Calculated properties

- triclinic C10H11NO2S (space group P-1): r²SCAN+rVV10 mean atoms-in-molecules (AIM) basin volume for C 9.5 Å³, mean atoms-in-molecules (AIM) basin volume for H 6.2 Å³, mean atoms-in-molecules (AIM) basin volume for O 18.0 Å³, mean atoms-in-molecules (AIM) basin volume for N 11.1 Å³, mean atoms-in-molecules (AIM) basin volume for S 24.9 Å³
- orthorhombic Ac2O2Se (space group Pnma), (201) facet: r²SCAN+rVV10 (remark: may be polar) surface formation energy 1.08 J m-2